Calculations on HfTi2Ta2NbN6 (Pmm2) with PBE yield a unit cell volume of 127.3 Å³ and a number of atoms in the cell of 12.
With MACE-MPA-0 (machine-learned potential), we obtain for ordered SrNi2Si1.5Ge0.5 (#38) a unit cell volume of 344.4 Å³ and a number of atoms in the cell of 20.
With PBE, we obtain for α-germanium nitride a unit cell volume (Z = 4) of 357.8 Å³.
Calculations on Rb2ZrCl4Br2 (#87) with HSE06 yield a unit cell volume of 601.7 Å³, a number of formula units Z of 2 and a volume per atom of 33.43 Å³.
Calculations on Sr2RhTiO6 (C2/m) with r2SCAN yield a unit cell volume (Z = 2) of 238.8 Å³.
Calculations on B2NAs (P-4m2) with PBE yield a unit cell volume of 38.70 Å³ and a number of atoms in the cell of 4.
With r2SCAN+D3(BJ), we obtain for TiVRhGa (#216) a unit cell volume (Z = 4) of 226.6 Å³.
Calculations on YPd5Si (#123) with HISS yield a unit cell volume (Z = 1) of 113.5 Å³.
With PBEsol, we obtain for ZrNi6Al (#123) a unit cell volume (Z = 1) of 93.96 Å³ and a volume per atom of 11.74 Å³.
Calculations on A15 Nb3Sn (Pm-3n) with LAK yield a unit cell volume of 156.2 Å³ and a number of formula units Z of 2.
With r2SCAN, we obtain for CaAg4Au (F-43m) a unit cell volume of 472.8 Å³ and a number of atoms in the cell of 24.
Calculations on La2SnI2 (R-3m) with r2SCAN+D3(BJ) yield a unit cell volume (hexagonal axes) of 605.9 Å³, a number of formula units Z of 3 and a volume per atom of 40.39 Å³.
With PBEsol, we obtain for Ag4InBi (#187) a unit cell volume of 121.0 Å³, a number of atoms in the cell of 6 and a volume per atom of 20.16 Å³.
With r2SCAN, we obtain for Ni2CuSi4 (#166) a unit cell volume (hexagonal axes) of 276.8 Å³ and a number of formula units Z of 3.
With r2SCAN, we obtain for K5Sr2Bi3 (#139) a unit cell volume (20 atoms) of 877.3 Å³.
Calculations on NaBa4Be2Zr2B6O18ICl2 (#102) with r2SCAN yield a unit cell volume of 1067 Å³, a number of formula units Z of 2 and a volume per atom of 14.82 Å³.
Calculations on Ca2PdGe (#38) with r2SCAN+SOC yield a unit cell volume (8 atoms) of 201.0 Å³.
With r2SCAN, we obtain for Ni4Ga3Ge (R3) a unit cell volume (hexagonal axes) of 294.7 Å³, a number of atoms in the cell of 24 and a volume per atom of 12.28 Å³.
With MACE-MPA-0 (machine-learned potential), we obtain for ScNi4In (#65) a unit cell volume (12 atoms) of 175.5 Å³.
With SevenNet-0 (machine-learned potential), we obtain for NiPt3Al8 (Pm-3m) a unit cell volume (12 atoms) of 204.2 Å³ and a volume per atom of 17.02 Å³.
With PBEsol, we obtain for BaPbZr2O6 (Amm2) a unit cell volume of 291.1 Å³ and a number of formula units Z of 2.
With r2SCAN, we obtain for Ti4Ru5Zn (#123) a unit cell volume of 142.1 Å³, a number of atoms in the cell of 10 and a volume per atom of 14.21 Å³.
With PBEsol, we obtain for FeCu2Pt (P4/mmm) a unit cell volume of 49.96 Å³, a number of formula units Z of 1 and a volume per atom of 12.49 Å³.
Calculations on SrRu2GaAs (I4mm) with HSE06 yield a unit cell volume (Z = 2) of 193.1 Å³.